Formula, Theory, Work of separation W_sep [J m-2], Minimum interfacial distance [Å], Interfacial dipole shift [eV]
GaAs(110) with a Gd₂Ti₂O₇(110) overlayer, r²SCAN+rVV10, 0.519, 1.94, -1.62